At the r2SCAN+rVV10 level, FeTlSe$_{2}$ (C2/m) shows a net moment per formula unit of 0.00 μB.
According to revTPSS, Ru$_{2}$SrPbO$_{6}$ (Imm2) (remark: another spin order may be lower) has a net moment of 3.71 μB/formula unit.
At the r²SCAN level, V$_{17}$Si$_{40}$ (C222) (remark: the magnetic order is undecided) shows a magnetic moment of 1.59 μB per formula unit.
At the HSE06 level, CoFCl (P2$_{1}$/m) (remark: another spin order may be lower) shows a magnetic moment of 3.0 μB/formula unit.
According to r2SCAN+U, MoCoNi$_{2}$O$_{6}$ (P-1) has a total spin moment per formula unit of 1.0 μB.
At the r²SCAN level, CuCo$_{7}$Fe (R3) shows a total magnetic moment of 16.22 μB/formula unit.
According to LDA, CoMnP (Pnma) has a magnetic moment of 2.96 μB per formula unit.
According to optB86b-vdW, Fe3Al2Si4 (Cmcm) has a total magnetic moment per formula unit of 0.00 μ_B.
According to vdW-DF2, CrAgBaTe$_{3}$ (P2$_{1}$/m) (remark: other calculations of this phase find no net moment) has a net magnetic moment of 3.0 μB per formula unit.
At the r²SCAN level, BeRu$_{2}$ (P-3m1) shows a total spin moment per formula unit of 0.00 μB.
At the r2SCAN+D4 level, ScSiTe (P-3m1) shows a total spin moment per formula unit of 0.00 μB.
At the r²SCAN level, ReY$_{3}$B$_{7}$ (Cmcm) shows a magnetic moment of 0.00 μB per formula unit.
According to r2SCAN+rVV10, CsTa4Te6 (P-1) has a total magnetic moment of 0.00 μB/formula unit.
According to HSE06+D3, Cd(NO₃)Br (Pc, no. 7) has a total magnetic moment of 0.00 μB/formula unit.
At the PBE+U level, Al$_{7}$Au$_{3}$Gd (R-3c) shows a magnetic moment per formula unit of 0.00 μB.
According to HSE06, CdCa$_{2}$As$_{2}$ (Cmc2$_{1}$) has a net moment per formula unit of 0.00 μB.
According to PBE, InCl$_{3}$ (Cmc2$_{1}$) has a total magnetic moment per formula unit of 0.00 μ_B.
At the r2SCAN+rVV10 level, NdKCl$_{4}$ (P4/mmm) (remark: 4f moments left out) shows a total magnetic moment of 0.00 μB/formula unit.
At the r²SCAN level, Pt$_{3}$Pd$_{2}$Fe$_{4}$ (C2/m) shows a total spin moment of 14.6 μB/formula unit.
At the r²SCAN level, ScZnKTe$_{3}$ (Cmcm) shows a total magnetic moment of 0.00 μB per formula unit.
According to r²SCAN, BiIn$_{3}$Tl$_{2}$Ba$_{5}$ (P-6m2) has a total magnetic moment of 0.00 μB per formula unit.
At the HSEsol level, In15BTe8S16 (Cm) shows a magnetic moment of 0.00 μB/formula unit.
According to r2SCAN+rVV10, BaSiF$_{6}$ (R-3) has a total spin moment of 0.00 μB/formula unit.
At the PBEsol level, RuBiSc$_{2}$O$_{6}$ (R3) (remark: another spin order may be lower) shows a net magnetic moment of 1.0 μB/formula unit.